La<sub>2</sub>Ir<sub>3</sub>Sb<sub>4</sub> in Pnma, orthorhombic by r2SCAN → nearest neighbours (Ir–Sb) 2.60 Å, nearest neighbours (La–Ir) 3.23 Å, nearest neighbours (La–Sb) 3.29 Å